Computed values

Task: estimate the r2SCAN meta-GGA result for BaPd2In3 (Cmcm).
Answer: shear modulus G 24 GPa and elastic modulus (E) 65 GPa

Q: What does PET-OMat-S+D3(BJ) (machine-learned potential) give for ferroelectric orthorhombic HfO2 (-2.25% uniaxial strain parallel to [001])?
A: The total energy per atom referenced to zero strain is 5.903 meV/atom and the uniaxial stress (tension positive) is -7.509 GPa.

Q: What does PET-OMAD-S (machine-learned potential) give for ordered PtS0.5Se0.5 (P-4m2, #115)?
A: The formation energy from the elements is -0.36 eV atom⁻¹.

Task: estimate the DFT (PBEsol) result for AsBiCaMg2 (P3m1, #156).
Answer: me* 0.08 m_e

Task: estimate the r2SCAN+U+rVV10 result for CsTlNiBr6 (P312).
Answer: centre of gravity of the occupied Ni 3d states with respect to the top of the valence band -3.22 eV, Br 4p electron count per atom (filled states) 5.4 and centre of gravity of the occupied Br 4p states with respect to the top of the valence band -1.35 eV

Q: What does r2SCAN+rVV10 give for melt-quenched amorphous Al22.5La19.2O50.2N8.2 (remark: a learned potential made the glass)?
A: The harmonic specific heat at 100 K is 0.184 kJ/(kg K), the harmonic specific heat at 150 K is 0.273 kJ/(kg K), the harmonic specific heat at 200 K is 0.343 kJ/(kg K), the harmonic specific heat at 250 K is 0.397 kJ/(kg K), the harmonic specific heat at 300 K is 0.438 kJ/(kg K) and the harmonic specific heat at 400 K is 0.492 kJ/(kg K).

Task: estimate the r2SCAN meta-GGA result for O6Rb2Se2Zn (R-3m, #166).
Answer: average volume per atom 15.9 A^3/atom

Task: estimate the r2SCAN meta-GGA result for AuBiPd6 (Fm-3m, #225).
Answer: calculated band gap Eg 0.00 eV

Task: estimate the r2SCAN+U result for CuO6Pt2Rh (Cmmm, #65).
Answer: magnetization 0.17 T and spin polarization at the Fermi level -87 %

Q: What does r2SCAN meta-GGA give for Bi6GaO12 (R-3, #148)?
A: The minimum Ga–O interatomic distance is 2.02 Å and the minimum Bi–O interatomic distance is 2.20 Å.

Q: What does r2SCAN+rVV10 give for Cl6Fr2Pu (P-3m1, #164)?
A: The hole effective mass along the c axis is 4.6 m_e.

Task: estimate the r2SCAN meta-GGA result for Au2Nb3 (I4/mmm, #139).
Answer: density of states at the Fermi level 0.58 per eV per atom